Calculated properties

tetragonal Y2MnIr4Ge3 in P-4m2, no. 115
functional: r2SCAN
ρλ product along the least favorable axis: 42.9 ×10⁻¹⁶ Ω m²